DFT results

formula & space group & theory & result \\
\hline
ScAuSe2 & P-3m1 & vdW-DF3-opt2 & unit cell volume (4 atoms) 85.17 Å³; volume per atom 21.29 Å³ \\
MgBi2O6 & No. 12 & PBEsol+U & volume of the unit cell (18 atoms) 257.2 Å³; volume per atom 14.29 Å³ \\
LaAgSb2O5 & Pc & r2SCAN+rVV10 & unit cell volume 290.5 Å³; number of formula units Z 2 \\
Ge5STe4 & No. 166 & r²SCAN & cell volume (hexagonal axes) 752.1 Å³; number of formula units Z 3 \\
Pb2MgO3 & No. 62 & r²SCAN & unit cell volume (Z = 4) 409.2 Å³ \\
AgGaSe2 & No. 40 & r²SCAN & conventional cell volume (32 atoms) 804.9 Å³; volume per atom 25.15 Å³ \\
Mg3Ag2 & No. 166 & r²SCAN & volume of the conventional unit cell (hexagonal axes, Z = 6) 559.8 Å³ \\
TlPr(SeO3)2 & C2/c & r²SCAN & cell volume V (40 atoms) 695.2 Å³ \\
MoW2Ni3P3 & No. 38 & r²SCAN & conventional cell volume 218.6 Å³; number of atoms in the cell 18; volume per atom 12.15 Å³ \\
LuScO3 & No. 140 & r²SCAN & conventional cell volume (20 atoms) 241.6 Å³ \\
KNa4CuO2Se & No. 123 & MACE-MPA-0 (machine-learned potential) & unit cell volume 197.3 Å³; number of formula units Z 1 \\
CaSbO2I & No. 11 & r2SCAN+rVV10 & unit cell volume 218.0 Å³; number of atoms in the cell 10 \\
YCu & Pm-3m & PBEsol & cell volume 40.16 Å³; number of atoms in the cell 2; volume per atom 20.08 Å³ \\
Ti4Pd & I4/mmm & PET-MAD-S 1.6 (machine-learned potential) & volume of the conventional unit cell 165.5 Å³; number of formula units Z 2 \\
TaCu & R-3m & PET-OMat-S (machine-learned potential) & unit cell volume (hexagonal axes, 6 atoms) 93.57 Å³ \\
K3Al2Bi3 & Cmcm & r2SCAN+rVV10 & conventional cell volume 1145 Å³; number of formula units Z 4 \\